Compound & Space group & Method & Result \\
\hline
orthorhombic TiSnSe₃ & #62 & r2SCAN with spin–orbit coupling & spin-orbit-induced spin splitting in the valence band 0.00 meV; α (VB spin splitting) 0.00 eV Å; conduction-band spin splitting 0.00 meV; conduction-band spin-splitting coefficient α 0.00 eV Å \\
monoclinic Rb₅GaBr₆ & #12 & r2SCAN with spin–orbit coupling & spin-orbit-induced spin splitting in the valence band 0.00 meV; α (VB spin splitting) 0.00 eV Å; conduction-band spin splitting 0.00 meV; conduction-band spin-splitting coefficient α 0.00 eV Å \\
orthorhombic RbGeB₃O₇ & #33 & r2SCAN with spin–orbit coupling & spin-orbit-induced spin splitting in the valence band 0.00 meV; conduction-band spin splitting 0.00 meV \\
monoclinic Ba₃HfTa₄O₁₅ & #7 & r2SCAN with spin–orbit coupling & spin-orbit-induced spin splitting in the valence band 0.00 meV; conduction-band spin splitting 21 meV \\
Rb2TiIBr5 & I4mm & r2SCAN with spin–orbit coupling & spin-orbit-induced spin splitting in the valence band 0.00 meV; conduction-band spin splitting 0.00 meV \\
calcio-olivine (Ca₂SiO₄) & - & r2SCAN with spin–orbit coupling & spin-orbit-induced spin splitting in the valence band 0.00 meV; α (VB spin splitting) 0.00 eV Å; conduction-band spin splitting 0.00 meV; conduction-band spin-splitting coefficient α 0.00 eV Å \\
Mg6GeO8 & Fm-3m & r2SCAN with spin–orbit coupling & spin-orbit-induced spin splitting in the valence band 0.00 meV; α (VB spin splitting) 0.00 eV Å; conduction-band spin splitting 0.00 meV; conduction-band spin-splitting coefficient α 0.00 eV Å \\
orthorhombic RbHgSe & #25 & r2SCAN with spin–orbit coupling & spin-orbit-induced spin splitting in the valence band 8 meV; α (VB spin splitting) 0.14 eV Å; conduction-band spin splitting 8 meV; conduction-band spin-splitting coefficient α 0.31 eV Å \\